ilmenite-type zinc metastannate; SevenNet-l3i5 (machine-learned potential); cell volume per atom 11.9 Å³/atom
ZnPd4Y5 (P4/mmm); r2SCAN meta-GGA; 4d-projected local density of states at the Fermi level per eV per yttrium atom 0.73; 4d-projected local density of states at the Fermi level per eV per palladium atom 0.19; 3d-projected local density of states at the Fermi level per eV per zinc atom 0.015
Ga2HgTe2S2 (C2); HSE06 hybrid DFT; computed bandgap 1.56 eV
AlS (aluminum monosulfide) (C2/m); r2SCAN+rVV10; exfoliation energy (E_exf) 15.4 meV/Å^2; exfoliation energy 69 meV/atom; monolayer ionization potential 5.60 eV; E_vac − E_CBM (monolayer) 3.41 eV
VMgK2Br6 (P21/c); r2SCAN+U+rVV10; mean V spin magnetic moment including the spin polarization it induces 3 μB
SrVFeP2 (I-4m2); PBEsol+DMFT; maximum PM-phase persistent d-shell moment 1.438 μB; maximum instantaneous local moment of a d shell 2.158 μB; quasiparticle mass enhancement 2.869
SrZr4As6O24 (0001) (R-3), top layer Zr, then 3 O and 3 O, from the bulk band edges; HSE06 hybrid DFT; surface ionization potential (IP) 8.81 eV
F-43m BN(110) on I4/mmm KrF2(101); r2SCAN+rVV10; work of separation 2.16 J m-2; smallest cross-interface atomic separation 1.33 angstrom; interfacial dipole shift -0.0869 eV
ZrCuTlTeS2 (Cmcm); r2SCAN+rVV10; Fermi-level density of states g(EF) in the presence of SOC 0.09 per eV per atom
Fe7Mn2Hf3 (R-3m); r2SCAN meta-GGA; C11 256 GPa; C12 85.6 GPa; C13 58.5 GPa; C33 277 GPa; C44 65.0 GPa; C14 3.8 GPa
WPtCuO6 (Pc); r2SCAN meta-GGA; mean on-site force constant Φii of Cu 169 N/m; mean on-site force constant Φii of Pt 671 N/m; mean on-site force constant Φii of W 526 N/m; mean on-site force constant Φii of O 249 N/m
Cs2P3 (Fmmm), conduction electrons; r2SCAN with spin–orbit coupling (remark: The undoped crystal's own electrons and holes change the coefficient by 10 μV/K or more up to 10¹⁸ per cm³ at 900 K, and the second set's often at heavier doping and lower temperature too. Those values hang on the gap, and on giving electrons and holes the same relaxation time. r2SCAN usually makes a gap too narrow. HSE06 gives these bands a gap of 1.37 eV); maximum PF/τ at room temperature 7.8 ×10¹⁰ W/(m K² s); maximum PF/τ at 600 K 18 ×10¹⁰ W/(m K² s); maximum PF/τ at 900 K 24 ×10¹⁰ W/(m K² s)